Calculations on the point defect N_O in PdZnSr3O6 (space group R-3c, #167) with hybrid DFT (HSE06) (remark: further charges may be stable) yield a transition level ε(2+/0) measured from the VBM of 0.95 eV, a transition level ε(2+/0) measured down from the CBM of 2.88 eV, a transition level ε(0/-) measured from the VBM of 2.07 eV and a transition level ε(0/-) measured down from the CBM of 1.76 eV.
With r2SCAN+rVV10 with HSE06 band edges, we obtain for Mg on Y's site in Rb2YScTe4 (space group P2/m) (remark: further charges may be stable) a transition level ε(0/-) measured from the VBM of 0.15 eV and a transition level ε(0/-) measured down from the CBM of 1.61 eV.
With r2SCAN with HSE06 band edges, we obtain for the point defect Fe_Li in PrLiO2 (space group P21/c, #14) (remark: further charges may be stable; 4f levels left out) a transition level ε(0/-) measured from the VBM of 4.26 eV and a transition level ε(0/-) measured down from the CBM of 0.70 eV.
Calculations on the point defect F_O in VMgAgO4 (space group Pnma, #62) (Wyckoff position 4c at (0.38, 0.25, 0.71)) with r2SCAN with HSE06 band edges (remark: further charges may be stable) yield a transition level ε(+/0) measured from the VBM of 2.62 eV and a transition level ε(+/0) measured down from the CBM of 1.19 eV.
Calculations on the point defect N_O in wolframite-type gallium tantalate (4g (0.27, 0.39, 0.42)) with hybrid DFT (HSE06) yield a transition level ε(3+/2+) measured from the VBM of 1.23 eV, a transition level ε(3+/2+) measured down from the CBM of 3.96 eV, a transition level ε(0/-) measured from the VBM of 2.26 eV and a transition level ε(0/-) measured down from the CBM of 2.93 eV.
With hybrid DFT (HSE06), we obtain for the point defect V_Zn in C10H10N2S6Zn (space group C2/c, #15) (remark: further charges may be stable) a transition level ε(0/2-) measured from the VBM of 3.10 eV and a transition level ε(0/2-) measured down from the CBM of 0.20 eV.
Calculations on the point defect O_i in MoIn6O12 (space group R-3, #148) with r2SCAN with HSE06 band edges yield a transition level ε(+/0) measured from the VBM of 1.66 eV, a transition level ε(+/0) measured down from the CBM of 2.01 eV, a transition level ε(0/2-) measured from the VBM of 2.18 eV and a transition level ε(0/2-) measured down from the CBM of 1.49 eV.
Calculations on Se on Ge's site in K4GeSe4 (space group P-43n) (site 2a at 0 0 0) with hybrid DFT (HSE06) yield a transition level ε(+/0) measured from the VBM of 0.89 eV, a transition level ε(+/0) measured down from the CBM of 2.34 eV, a transition level ε(0/-) measured from the VBM of 2.40 eV, a transition level ε(0/-) measured down from the CBM of 0.83 eV, a transition level ε(-/2-) measured from the VBM of 2.63 eV and a transition level ε(-/2-) measured down from the CBM of 0.61 eV.
With DFT (r2SCAN), we obtain for Sr on Hf's site next to interstitial H in HfO2 (space group Pca21) (remark: the host may rearrange around Sr_Hf–H_i(+2); the host may rearrange around Sr_Hf–H_i(+1)) a transition level ε(2+/+) measured from the VBM of -0.06 eV.
With r2SCAN with HSE06 band edges, we obtain for In on Ge's site in NbRhGe (space group F-43m) a transition level ε(0/-) measured from the VBM of 0.01 eV and a transition level ε(0/-) measured down from the CBM of 1.34 eV.
With r2SCAN+rVV10 with HSE06 band edges, we obtain for the point defect H_i in ZnMgSe2 (space group Pna21, #33) a transition level ε(+/-) measured from the VBM of 1.70 eV and a transition level ε(+/-) measured down from the CBM of 1.43 eV.
With hybrid DFT (HSE06), we obtain for the point defect Zn_Na in ZnNaP (space group P4/nmm, #129) a transition level ε(+/0) measured from the VBM of 0.98 eV, a transition level ε(+/0) measured down from the CBM of 0.79 eV, a transition level ε(0/-) measured from the VBM of 1.02 eV and a transition level ε(0/-) measured down from the CBM of 0.75 eV.
With r2SCAN with HSE06 band edges, we obtain for the point defect H_i in Sc2Se3 (scandium(III) selenide) (space group C2/m, #12) a transition level ε(+/-) measured from the VBM of 1.18 eV and a transition level ε(+/-) measured down from the CBM of 0.22 eV.
Calculations on the point defect F_O in BiSrO3 (space group C2/c, #15) (8f site, fractional coordinates 0.08, 0.23, 0.06) with r2SCAN with HSE06 band edges (remark: further charges may be stable) yield a transition level ε(+/-) measured from the VBM of 1.10 eV and a transition level ε(+/-) measured down from the CBM of 0.29 eV.
With hybrid DFT (HSE06), we obtain for interstitial H in BeZnSi2As4 (space group I-4) a transition level ε(+/-) measured from the VBM of 0.89 eV and a transition level ε(+/-) measured down from the CBM of 0.87 eV.
Calculations on the point defect Cu_Ni in NiCuSbS3 (space group P212121, #19) with r2SCAN with HSE06 band edges (remark: further charges may be stable) yield a transition level ε(0/-) measured from the VBM of 1.00 eV and a transition level ε(0/-) measured down from the CBM of 0.42 eV.
With PBE0, we obtain for the (S_O + O_i) complex in quartz (silica) (space group P3221, #154) a transition level ε(+/0) measured from the VBM of 2.76 eV and a transition level ε(0/2-) measured from the VBM of 5.63 eV.
With r2SCAN+rVV10 with HSE06 band edges, we obtain for the point defect Te_i in Ga2TeSe2 (space group I41md, #109) (remark: further charges may be stable) a transition level ε(2+/0) measured from the VBM of 0.30 eV, a transition level ε(2+/0) measured down from the CBM of 2.23 eV, a transition level ε(0/2-) measured from the VBM of 2.28 eV and a transition level ε(0/2-) measured down from the CBM of 0.24 eV.
With DD-RSH-CAM, we obtain for the point defect P_S in In4HgP4S (space group R3m, #160) a transition level ε(+/-) measured from the VBM of 0.32 eV and a transition level ε(+/-) measured down from the CBM of 0.92 eV.
With hybrid DFT (HSE06), we obtain for the point defect V_P in InZnPS (space group R3m, #160) (remark: further charges may be stable) a transition level ε(+/0) measured from the VBM of 0.98 eV, a transition level ε(+/0) measured down from the CBM of 0.72 eV, a transition level ε(0/-) measured from the VBM of 1.35 eV and a transition level ε(0/-) measured down from the CBM of 0.35 eV.
Calculations on the point defect In_Si in amorphous silicon-nitrogen-oxygen (40 at.% Si, 40 at.% N and 20 at.% O) (mean of the individual site values) with hybrid DFT (HSE06) (remark: this method failed its lab check in oxides; a learned potential made the glass; the carrier often lies away from the defect) yield a transition level ε(-/2-) measured from the VBM of 4.37 eV and a transition level ε(-/2-) measured down from the CBM of 0.32 eV.
With DD-RSH-CAM, we obtain for the point defect K_Ba in BaSi6ON8 (space group Imm2, #44) (remark: further charges may be stable) a transition level ε(0/-) measured from the VBM of 1.52 eV and a transition level ε(0/-) measured down from the CBM of 5.21 eV.
With hybrid DFT (HSE06), we obtain for the point defect S_Si in Ac3Si2S8I (space group C2/c, #15) a transition level ε(2+/+) measured from the VBM of 1.28 eV, a transition level ε(2+/+) measured down from the CBM of 2.73 eV, a transition level ε(+/0) measured from the VBM of 1.30 eV, a transition level ε(+/0) measured down from the CBM of 2.71 eV, a transition level ε(0/2-) measured from the VBM of 1.90 eV and a transition level ε(0/2-) measured down from the CBM of 2.11 eV.
With DFT (r2SCAN), we obtain for Ta on Hf's site next to a vacancy of Hf in HfZrO4 (space group Pc) (an ordered alloy) (remark: Ta_Hf–v_Hf(-4) may not be converged) a transition level ε(3-/4-) measured from the VBM of 4.55 eV.